| Crystal | Symmetry | Functional | Result |
|---|---|---|---|
| Sn2GeZnSe4 | Pm | r2SCAN+rVV10 | volume of the unit cell 210.4 Å³; number of atoms in the cell 8 |
| HfO6RuSr2 | I4/m, no. 87 | MACE-MPA-0 (machine-learned potential) | cell volume (Z = 2) 265.4 Å³ |
| wurtzite GaN | P63mc | DFT-r2SCAN | unit cell volume (Z = 2) 45.68 Å³ |
| MnScSi | Pnma, no. 62 | DFT-r2SCAN | unit-cell volume 198.7 Å³; number of atoms in the cell 12 |
| Pb3Se5Sn2 | Immm, no. 71 | r2SCAN+rVV10 | unit cell volume 562.4 Å³; number of formula units Z 2 |
| La2O6SrTi | R-3, no. 148 | DFT-PBEsol | unit cell volume (hexagonal axes, Z = 3) 432.8 Å³; volume per atom 14.43 Å³ |
| IrScSi | Pnma, no. 62 | DFT-r2SCAN | unit-cell volume (Z = 4) 190.8 Å³ |
| Ru2SiTi | Fm-3m, no. 225 | BLYP | unit cell volume (Z = 4) 224.6 Å³ |
| rock-salt SrS | Fm-3m | DFT-HSE06 | volume of the unit cell (Z = 4) 219.8 Å³ |
| hexagonal InNi2 | - | DFT-PBEsol | volume of the unit cell (6 atoms) 80.74 Å³ |
| AlPRb | C2/m, no. 12 | DFT-r2SCAN | conventional cell volume (Z = 4) 310.7 Å³ |
| PdNi6 | R-3m | DFT-r2SCAN | cell volume (hexagonal axes, Z = 3) 237.4 Å³ |